DFT results

Hf$_{8}$C$_{2}$O in C2/m, no. 12, (111) surface plane by r2SCAN → work function 3.39 eV
melt-quenched amorphous SiMgON (34.2 at.% Si, 9.6 at.% Mg, 12.4 at.% O and 43.8 at.% N) by r2SCAN+rVV10 (remark: a learned potential made the glass; this method failed its lab check; its conductivities tend to be low) → Allen-Feldman thermal conductivity (600 K) 1.61 W/(m K)